DFT results

Task: estimate the the study of a defect in DD-RSH-CAM (with r2SCAN's lattice and size correction) result for the Zn_i defect in Ag2In2SiS6 [Cc].
Answer: defect's donor level by DD-RSH-CAM, below the conduction-band bottom 0.86 eV and defect's deepest level by DD-RSH-CAM, from the nearer band edge 0.86 eV